DFT results

formula	method	result
Pm-3m NdB6(111) on Pna21 CdP2(110)	r²SCAN+rVV10	minimum distance across the interface d_min 1.97 Å; interfacial dipole shift 0.249 eV
I4/mmm NbPd3(001) on I-42m Cu2ZnGeSe4(001)	r²SCAN+rVV10	minimum distance across the interface d_min 2.55 Å; interfacial dipole shift 0.02 eV
P21/c Ag2SiS3(10-1) on Fd-3m Si(111)	r²SCAN+rVV10	minimum distance across the interface d_min 2.20 Å
ditantalum nitride (0001) grown on sodium selenide (111)	r²SCAN+rVV10	minimum distance across the interface d_min 2.51 Å; interfacial dipole shift 2.85 eV
P42/mnm TaO2(100) on R-3m GeSb2Te4(0001)	r²SCAN+rVV10	minimum distance across the interface d_min 2.73 Å
TmIn3(110) grown on samarium oxysulfide (01-11)	r²SCAN+rVV10	minimum distance across the interface d_min 2.08 Å; interfacial dipole shift 0.70 eV
dititanium carbide (110) grown on RbDyS2(10-14)	r²SCAN+rVV10	minimum distance across the interface d_min 2.37 Å; interfacial dipole shift 0.85 eV
antimony(0001) grown on cubic zinc sulfide (110)	r²SCAN+rVV10	minimum distance across the interface d_min 2.90 Å; interfacial dipole shift -0.550 eV
holmium(10-11) grown on potassium bromide (110)	r²SCAN+rVV10	minimum distance across the interface d_min 2.90 Å; interfacial dipole shift 1.41 eV
silver(111) grown on NaErS2(0001)	r²SCAN+rVV10	minimum distance across the interface d_min 2.85 Å; interfacial dipole shift 1.61 eV
tetragonal yttrium disilicide (001) grown on antimony selenide (100)	r²SCAN+rVV10	minimum distance across the interface d_min 2.32 Å; interfacial dipole shift -0.335 eV
silica(101) [P41212] grown on AlGaN2(100) [wurtzite (11-20)], fit 2	r²SCAN+rVV10	minimum distance across the interface d_min 1.70 Å
iron(110) grown on indium borate (10-11)	r²SCAN+rVV10	minimum distance across the interface d_min 1.96 Å; interfacial dipole shift 0.63 eV
iron platinum (100) grown on HgCdTe2(100) [zincblende (110)]	r²SCAN+rVV10	minimum distance across the interface d_min 2.66 Å; interfacial dipole shift 0.44 eV
strontium oxide (100) grown on BiAlO3(11-20)	r²SCAN+rVV10	minimum distance across the interface d_min 2.19 Å
hexagonal niobium nitride (10-10) grown on aluminum nitride (10-10)	r²SCAN+rVV10	minimum distance across the interface d_min 1.54 Å; interfacial dipole shift 0.64 eV
FeCo(110) grown on antimony selenide (100)	r²SCAN+rVV10	minimum distance across the interface d_min 2.36 Å; interfacial dipole shift 0.240 eV
I4/mmm WSi2(110) on Fm-3m Rb2PtCl6(111)	r²SCAN+rVV10	minimum distance across the interface d_min 2.38 Å; interfacial dipole shift -1.48 eV
P63/mmc NbSe2(0001) on C2/c Y2SiO5(10-1)	r²SCAN+rVV10	minimum distance across the interface d_min 2.95 Å; interfacial dipole shift -0.61 eV
Ti5Se4(110) grown on indium monoselenide (0001) [P63/mmc]	r²SCAN+rVV10	minimum distance across the interface d_min 2.97 Å; interfacial dipole shift -0.55 eV
Fm-3m ZrN(100) on R-3 MgPSe3(0001)	r²SCAN+rVV10	minimum distance across the interface d_min 2.78 Å; interfacial dipole shift -2.18 eV
Fm-3m TiN(100) on Fd-3m ZnGa2O4(100)	r²SCAN+rVV10	minimum distance across the interface d_min 1.74 Å
α-W(100) grown on strontium oxide (100)	r²SCAN+rVV10	minimum distance across the interface d_min 2.19 Å; interfacial dipole shift 3.58 eV
vanadium(100) grown on barium zirconate (100)	r²SCAN+rVV10	minimum distance across the interface d_min 2.00 Å; interfacial dipole shift 1.00 eV
zinc telluride (110) grown on disilicon dinitride oxide (100)	r²SCAN+rVV10	minimum distance across the interface d_min 1.83 Å